| Formula | Space group | Case | Method | Result | measured |
|---|---|---|---|---|---|
| RbCd13 | Fm-3c | - | r²SCAN | convex hull distance ΔE_hull 0.0 meV per atom; cohesion energy 1.14 eV atom⁻¹; Fermi-level density of states 0.17 per eV per atom; unrenormalized Sommerfeld coefficient γ0 5.7 mJ/(mol K²); mass density 7.69 g/cm³ | - |
| Ga₄Cr₃ | C2/m | - | r²SCAN | convex hull distance ΔE_hull 49 meV per atom; cohesion energy 3.19 eV atom⁻¹; Fermi-level density of states 0.38 per eV per atom; unrenormalized Sommerfeld coefficient γ0 6.16 mJ/(mol K²); mass density 6.66 g/cm³ | density = 7.01 g/cm³ (Fe3Ga4 type, monoclinic, direct density measurement) |
| SnTi₄N₂O | P6̄m2 | (112̄0) face, 4.6 Å thick film | PBEsol+DMFT | coefficient of the T-linear term in the electronic heat capacity 20.456 mJ/(mol K²) | - |
| Pd₂VTa | P4mm | - | PBEsol+DMFT | coefficient of the T-linear term in the electronic heat capacity 13.048 mJ/(mol K²) | - |
| UCl3·6H2O | P2/c | - | r²SCAN+rVV10 | CV at 50 K 79 J/(mol K); CV at 100 K 158 J/(mol K); CV at 200 K 260 J/(mol K); CV at 298 K 317 J/(mol K); CV at 600 K 389 J/(mol K); CV at 1000 K 438 J/(mol K) | - |
| Al₄Cu₂LaSi | Pmm2 | - | r²SCAN | convex hull distance ΔE_hull 113 meV per atom; cohesion energy 4.21 eV atom⁻¹; Fermi-level density of states 0.21 per eV per atom; unrenormalized Sommerfeld coefficient γ0 3.92 mJ/(mol K²); mass density 4.71 g/cm³ | - |
| Zr2IrAu | P4/mmm | - | r²SCAN | convex hull distance ΔE_hull 101 meV per atom; cohesion energy 6.18 eV atom⁻¹; Fermi-level density of states 0.84 per eV per atom; unrenormalized Sommerfeld coefficient γ0 7.92 mJ/(mol K²); mass density 12.74 g/cm³; ΔEf with SOC -0.708 eV atom⁻¹ | - |
| MgSrBaP₂ | Cmc2₁ | - | r²SCAN+rVV10 | phonon entropy Sph(50 K) 19.0 J/(mol K); phonon entropy Sph(100 K) 57.5 J/(mol K); phonon entropy Sph(200 K) 122.0 J/(mol K); phonon entropy Sph(298 K) 167.0 J/(mol K); phonon entropy Sph(600 K) 251.0 J/(mol K); phonon entropy Sph(1000 K) 314.0 J/(mol K) | - |
| Zn₁₇ZrMg | R3m | - | r²SCAN | convex hull distance ΔE_hull 19 meV per atom; cohesion energy 1.82 eV atom⁻¹; Fermi-level density of states 0.21 per eV per atom; unrenormalized Sommerfeld coefficient γ0 9.5 mJ/(mol K²); mass density 7.16 g/cm³ | - |
| Y₈C₃OSe₃ | R3̄m | - | r²SCAN | convex hull distance ΔE_hull 50 meV per atom; cohesion energy 5.93 eV atom⁻¹; Fermi-level density of states 0.33 per eV per atom; unrenormalized Sommerfeld coefficient γ0 11.7 mJ/(mol K²); mass density 5.38 g/cm³ | - |
| FeSi | Pm-3m | - | PBEsol+DMFT | coefficient of the T-linear term in the electronic heat capacity 1.910 mJ/(mol K²) | FeSi (cubic, P213): Sommerfeld coefficient = 5.1 mJ/(mol K²) (linear term below 0.1 K, from defect-induced carriers) |
| Ge₂Te₃ | C2/m | - | r²SCAN+rVV10, harmonic | band-edge frequency ratio f_upper/f_lower of the first phononic bandgap calculated with r2SCAN (1 if no gap exists) 1.05; vibrational zero-point energy at the r²SCAN level 23.8 meV per atom; harmonic vibrational entropy at 298 K from r2SCAN 224.5 J/(mol K) | - |
| Mn₂Zn₄K₂Si₄O₁₅ | Imm2 | - | r²SCAN+U | CV at 50 K 94 J/(mol K); CV at 100 K 227 J/(mol K); CV at 200 K 392 J/(mol K); CV at 298 K 486 J/(mol K); CV at 600 K 605 J/(mol K); CV at 1000 K 645 J/(mol K) | - |
| Mg₂SrP₂ | P3̄m1 | - | GGA-PBEsol | softest optical mode frequency at q = 0 (negative if unstable) 130.3 cm-1; orientation-averaged linear thermal expansion coefficient αL(300 K) 12.07 10⁻⁶/K; linear thermal expansion coefficient perpendicular to the c axis at room temperature 10.53 10⁻⁶/K; CTE ∥ c at room temperature 15.16 10⁻⁶/K; mode-averaged Grüneisen parameter at room temperature 1.262; CP(T = 300 K) 114.50 J/(mol K) | - |
| AlPt₄Ca₂Ge₃ | P4̄m2 | - | r²SCAN | convex hull distance ΔE_hull 21 meV per atom; cohesion energy 5.13 eV atom⁻¹; Fermi-level density of states 0.54 per eV per atom; unrenormalized Sommerfeld coefficient γ0 12.8 mJ/(mol K²); mass density 9.90 g/cm³; ΔEf with SOC -0.901 eV atom⁻¹ | - |
| PtRhAs | F4̄3m | - | r²SCAN | convex hull distance ΔE_hull 85 meV per atom; cohesion energy 5.00 eV atom⁻¹; Fermi-level density of states 0.76 per eV per atom; unrenormalized Sommerfeld coefficient γ0 5.37 mJ/(mol K²); mass density 12.8 g/cm³; ΔEf with SOC -0.311 eV atom⁻¹ | - |
| Sn₂CoO₅ | Cmcm | - | r²SCAN+U | CV at 50 K 21.6 J/(mol K); CV at 100 K 63.2 J/(mol K); CV at 200 K 121.6 J/(mol K); CV at 298 K 152.0 J/(mol K); CV at 600 K 184.8 J/(mol K); CV at 1000 K 193.6 J/(mol K) | - |
| IrV₂Te₆ | C2/m | (010) face, 5.9 Å thick film | PBEsol+DMFT | coefficient of the T-linear term in the electronic heat capacity 13.734 mJ/(mol K²) | - |
| Zr3Fe4Sn4 | Pnma | - | r²SCAN | convex hull distance ΔE_hull 61 meV per atom; cohesion energy 4.71 eV atom⁻¹; Fermi-level density of states 0.46 per eV per atom; unrenormalized Sommerfeld coefficient γ0 12.1 mJ/(mol K²); mass density 8.11 g/cm³; ΔEf with SOC -0.275 eV atom⁻¹ | - |
| MoSi₂O₇ | P2₁ | - | PET-MAD, harmonic, on a structure that the potential relaxed and DFT didn't | ω_upper/ω_lower of the lowest phonon gap (MLIP, 1 if none) 1; zero-point energy from a machine-learned potential 88.8 meV per atom; vibrational contribution to the entropy at T = 298 K (ML potential) 166 J/(mol K) | - |
| Ta₂TiCN₂ | P3m1 | same cell size and shape as TiW₂CN₂ | PBEsol+DMFT | coefficient of the T-linear term in the electronic heat capacity 12.306 mJ/(mol K²) | - |
| YbOsB4 | Pbam | - | r²SCAN | convex hull distance ΔE_hull 0.0 meV per atom; cohesion energy 6.40 eV atom⁻¹; Fermi-level density of states 0.38 per eV per atom; unrenormalized Sommerfeld coefficient γ0 5.34 mJ/(mol K²); mass density 11.29 g/cm³; ΔEf with SOC -0.587 eV atom⁻¹ | - |
| Ga2VO4 | Imma | - | r²SCAN+U | convex hull distance ΔE_hull 49 meV per atom; Fermi-level density of states 0.04 per eV per atom; unrenormalized Sommerfeld coefficient γ0 0.70 mJ/(mol K²); mass density 5.78 g/cm³ | - |
| Co₃Fe₂Mn | P4/mmm | - | r²SCAN | CV at 50 K 13.2 J/(mol K); CV at 100 K 64.2 J/(mol K); CV at 200 K 117.6 J/(mol K); CV at 298 K 133.8 J/(mol K); CV at 600 K 145.8 J/(mol K); CV at 1000 K 148.2 J/(mol K) | - |